Simulation summary

actinium scandium aluminum oxide (Ac2ScAlO6) [R-3, No. 148] by r²SCAN → conventional cell volume (hexagonal axes, Z = 3) 377.7 Å³